Within r2SCAN meta-GGA, NbC [P63/mmc] is found to have an occupied Nb d-band center of -4.42 eV.